Simulation summary

| formula | symmetry | theory | result |
|---|---|---|---|
| tetragonal Ag₆GaSb | P4/mmm | r2SCAN | unit cell volume 145.2 Å³; number of formula units Z 1 |
| orthorhombic OsSbAs | Pmn2₁ | r2SCAN+rVV10 | unit cell volume 114.8 Å³; number of formula units Z 2 |
| rhombohedral PbCdS₂ | R3̄m | PET-MAD-S 1.6 (machine-learned potential) | unit cell volume (hexagonal axes, 12 atoms) 279.2 Å³ |
| monoclinic YCl₃ | C2/m | PBE | unit cell volume 577.4 Å³; number of formula units Z 4 |